Computed values

compound, space group, system, theory, remark, result
Y3TiO, Pm-3m, -, PBEsol+SOC, "doubtful: the run may have ended in a false, metastable or unconverged electronic or spin state", density of electronic states g(E) within roughly 0.2 eV on either side of the Fermi level 1.503 states/eV per atom; maximum local spin moment 0.002 μ_B
L12 Mn3Ge, Pm-3m, -, DFT-r2SCAN, without LO-TO splitting, highest-frequency Γ mode without LO–TO splitting 277 cm⁻¹
trigonal CsGeSb, P3m1, -, r²SCAN+rVV10, -, first-neighbor distance r(Ge–Sb) 2.76 Å; first-neighbor distance r(Cs–Ge) 3.57 Å
cubic Ca6Sn2O, Fm-3m, 119Sn Mössbauer parameters, DFT-r2SCAN, -, Sn IS vs. CaSnO3 or SnO2 1.70 mm/s; ΔEQ(Sn) 0.00 mm/s
rhombohedral Na3Ir(NO2)6, R-3m, conduction electrons, r²SCAN+SOC, "The electrons are so heavy that they may hop rather than move in bands, which the calculation assumes", absolute Seebeck coefficient S(T = 600 K) at doping level N = 1e+18 cm⁻³ -808 μV K⁻¹; absolute Seebeck coefficient S(T = 600 K) at doping level N = 1e+19 cm⁻³ -609 μV K⁻¹; absolute Seebeck coefficient S(T = 600 K) at doping level N = 1e+20 cm⁻³ -410 μV K⁻¹; absolute Seebeck coefficient S(T = 600 K) at doping level N = 1e+21 cm⁻³ -208 μV K⁻¹
tetragonal MgAg2Ga2, I4/mmm, -, DFT-r2SCAN, -, average Bader charge of Mg 1.54 e; average Bader charge of Ag -0.86 e; average Bader charge of Ga 0.09 e
CaGeTe2, P4/mmm, -, DFT-HSE06, -, calculated lowest direct bandgap 1.04 eV; calculated band gap with SOC 0.91 eV; calculated minimum direct band gap with spin-orbit coupling 0.91 eV
tetragonal Ni4CuAl5, P4/mmm, -, DFT-r2SCAN, -, ħω_p 6.37 eV; Fermi velocity vF (rms) 7.50 ×10⁵ m/s; ρλ 9.36 ×10⁻¹⁶ Ω m²; lowest Drude plasma frequency 5.76 eV; plasma frequency along the direction where it is highest 6.66 eV; product of resistivity and electron mean free path along the most favourable axis 8.55 ×10⁻¹⁶ Ω m²
trigonal Cs2LiInF6, P-3m1, sheared by +0.75% between the [11-20] and [0001] axes, DFT-HSE06, -, calculated band gap Eg 7.73 eV
C8H8Br4, P21/c, +0.75% biaxial strain in the (001) plane, r²SCAN+D3(BJ), -, hole effective mass mh* harmonically averaged over directions 1.535 m0; E_strain 0.095 meV/atom; ⟨σ∥⟩ (tension positive) 0.170 GPa
orthorhombic TiGeTe4, Cmc21, -, r²SCAN+rVV10, -, "largest eigenvalue of κ_lat (r2SCAN, phonon BTE, T = 300 K) 6.26 W m-1 K-1"
rhombohedral Ti3W2, R-3m, -, EAM (force field), -, lowest zone-center optical phonon frequency (negative if imaginary) 150.9 cm⁻¹
trigonal Cu3CeBi2, P-3m1, -, PBEsol+SOC, -, density of electronic states g(E) within roughly 0.2 eV on either side of the Fermi level 1.388 states/eV per atom; maximum local spin moment 0.812 μ_B; largest single-atom μ_orb (magnitude) 0.755 μ_B
orthorhombic BaCdO2, Pnma, -, r²SCAN shifted to the HSE06 gap, -, "refractive index at 589 nm for light polarized along a 2.19; refractive index at 589 nm for light polarized along b 2.17; n (E ∥ c, λ = 589 nm) 2.18"
hexagonal Zr6PtBiSb, P-6, -, rev-vdW-DF2, -, density of electronic states g(E) within roughly 0.4 eV on either side of the Fermi level 0.777 states/eV per atom
tetragonal Y2RhAu3Ga4, P-4m2, -, DFT-r2SCAN, -, real part of the dielectric function at 633 nm -2.7; imaginary dielectric function ε2(633 nm) 15